crystal	symmetry	theory	remark	result
NiMg7O8	P4/mmm	r2SCAN+U	-	rms displacement along one axis at 0 K (Mg) 0.047 Å; rms displacement along one axis at 0 K (Ni) 0.037 Å; rms displacement along one axis at 0 K (O) 0.051 Å
TiHfS4	C2/m	r2SCAN+rVV10	-	rms displacement along one axis at 0 K (Hf) 0.035 Å; rms displacement along one axis at 0 K (Ti) 0.053 Å; rms displacement along one axis at 0 K (S) 0.049 Å
Al3Ga2Ba3	P63/mmc	r2SCAN	-	rms displacement along one axis at 0 K (Ba) 0.047 Å; rms displacement along one axis at 0 K (Ga) 0.049 Å; rms displacement along one axis at 0 K (Al) 0.059 Å
MgBeO2	Pna21	r2SCAN	-	rms displacement along one axis at 0 K (Mg) 0.050 Å; rms displacement along one axis at 0 K (Be) 0.058 Å; rms displacement along one axis at 0 K (O) 0.051 Å
MgAl2TeS6	C2/c	r2SCAN	-	rms displacement along one axis at 0 K (Mg) 0.062 Å; rms displacement along one axis at 0 K (Al) 0.053 Å; rms displacement along one axis at 0 K (Te) 0.040 Å; rms displacement along one axis at 0 K (S) 0.055 Å
calciborite (CaB2O4)	-	r2SCAN	-	rms displacement along one axis at 0 K (Ca) 0.046 Å; rms displacement along one axis at 0 K (B) 0.051 Å; rms displacement along one axis at 0 K (O) 0.055 Å
CuTi2O2(PO4)2	P21/c	r2SCAN	-	rms displacement along one axis at 0 K (Cu) 0.043 Å; rms displacement along one axis at 0 K (Ti) 0.039 Å; rms displacement along one axis at 0 K (P) 0.038 Å; rms displacement along one axis at 0 K (O) 0.058 Å
MnZnSrF6	P312	r2SCAN+U	-	rms displacement along one axis at 0 K (Sr) 0.043 Å; rms displacement along one axis at 0 K (Zn) 0.045 Å; rms displacement along one axis at 0 K (Mn) 0.047 Å; rms displacement along one axis at 0 K (F) 0.069 Å
Mg15Si	P-6m2	r2SCAN	-	rms displacement along one axis at 0 K (Mg) 0.066 Å; rms displacement along one axis at 0 K (Si) 0.073 Å
BiAlO3	Pcca	r2SCAN	-	rms displacement along one axis at 0 K (Bi) 0.031 Å; rms displacement along one axis at 0 K (Al) 0.044 Å; rms displacement along one axis at 0 K (O) 0.059 Å
Pr2Te4O11	C2/c	r2SCAN	-	rms displacement along one axis at 0 K (Pr) 0.033 Å; rms displacement along one axis at 0 K (Te) 0.035 Å; rms displacement along one axis at 0 K (O) 0.062 Å
Sr2CoInO5	Cmc21	r2SCAN+U	-	rms displacement along one axis at 0 K (Sr) 0.040 Å; rms displacement along one axis at 0 K (Co) 0.044 Å; rms displacement along one axis at 0 K (In) 0.034 Å; rms displacement along one axis at 0 K (O) 0.058 Å
olivine-type Ca2GeS4	-	r2SCAN+rVV10	-	rms displacement along one axis at 0 K (Ca) 0.055 Å; rms displacement along one axis at 0 K (Ge) 0.042 Å; rms displacement along one axis at 0 K (S) 0.056 Å
VO2	Pnma	r2SCAN+U	-	rms displacement along one axis at 0 K (V) 0.038 Å; rms displacement along one axis at 0 K (O) 0.061 Å
Ba2Bi3	Immm	r2SCAN+rVV10	-	rms displacement along one axis at 0 K (Ba) 0.043 Å; rms displacement along one axis at 0 K (Bi) 0.041 Å
Li3P7	P212121	r2SCAN	-	rms displacement along one axis at 0 K (Li) 0.103 Å; rms displacement along one axis at 0 K (P) 0.057 Å
Rb	Im-3m	r2SCAN	At 298 K the displacement of Rb is too large for harmonic theory to hold	rms displacement along one axis at 0 K (Rb) 0.088 Å
AgLa2P2O	C2/m	r2SCAN	-	rms displacement along one axis at 0 K (La) 0.035 Å; rms displacement along one axis at 0 K (Ag) 0.043 Å; rms displacement along one axis at 0 K (P) 0.053 Å; rms displacement along one axis at 0 K (O) 0.059 Å
VSnO2	C2/m	r2SCAN+U	-	rms displacement along one axis at 0 K (Sn) 0.040 Å; rms displacement along one axis at 0 K (V) 0.039 Å; rms displacement along one axis at 0 K (O) 0.055 Å
MnMg5Se6	C2/m	r2SCAN	-	rms displacement along one axis at 0 K (Mg) 0.062 Å; rms displacement along one axis at 0 K (Mn) 0.052 Å; rms displacement along one axis at 0 K (Se) 0.043 Å
Al2CTe	I-42d	r2SCAN	-	rms displacement along one axis at 0 K (Al) 0.050 Å; rms displacement along one axis at 0 K (C) 0.054 Å; rms displacement along one axis at 0 K (Te) 0.035 Å
Sr3TbRhO6	R-3c	r2SCAN	-	rms displacement along one axis at 0 K (Sr) 0.038 Å; rms displacement along one axis at 0 K (Tb) 0.029 Å; rms displacement along one axis at 0 K (Rh) 0.030 Å; rms displacement along one axis at 0 K (O) 0.057 Å
GaCsS2-mC16	-	r2SCAN+rVV10	-	rms displacement along one axis at 0 K (Cs) 0.052 Å; rms displacement along one axis at 0 K (Ga) 0.047 Å; rms displacement along one axis at 0 K (S) 0.060 Å
YTe3	Cmcm	r2SCAN+rVV10	-	rms displacement along one axis at 0 K (Y) 0.042 Å; rms displacement along one axis at 0 K (Te) 0.039 Å
MgCa2Se3	Immm	r2SCAN	-	rms displacement along one axis at 0 K (Ca) 0.051 Å; rms displacement along one axis at 0 K (Mg) 0.070 Å; rms displacement along one axis at 0 K (Se) 0.044 Å
TaCl4	C2/m	r2SCAN+rVV10	-	rms displacement along one axis at 0 K (Ta) 0.035 Å; rms displacement along one axis at 0 K (Cl) 0.058 Å
Cu3PSe4	I-42m	r2SCAN	-	rms displacement along one axis at 0 K (Cu) 0.053 Å; rms displacement along one axis at 0 K (P) 0.048 Å; rms displacement along one axis at 0 K (Se) 0.043 Å
GdBaF5	C2/c	r2SCAN	-	rms displacement along one axis at 0 K (Ba) 0.038 Å; rms displacement along one axis at 0 K (Gd) 0.032 Å; rms displacement along one axis at 0 K (F) 0.065 Å
Co23B6	Fm-3m	r2SCAN	-	rms displacement along one axis at 0 K (Co) 0.040 Å; rms displacement along one axis at 0 K (B) 0.058 Å
cotunnite (PbCl2)	Pnma	r2SCAN+rVV10	-	rms displacement along one axis at 0 K (Pb) 0.043 Å; rms displacement along one axis at 0 K (Cl) 0.062 Å
Nb2SrO4	Pbcm	r2SCAN	-	rms displacement along one axis at 0 K (Sr) 0.038 Å; rms displacement along one axis at 0 K (Nb) 0.028 Å; rms displacement along one axis at 0 K (O) 0.051 Å
Na4P2S6	C2/m	r2SCAN	-	rms displacement along one axis at 0 K (Na) 0.075 Å; rms displacement along one axis at 0 K (P) 0.048 Å; rms displacement along one axis at 0 K (S) 0.059 Å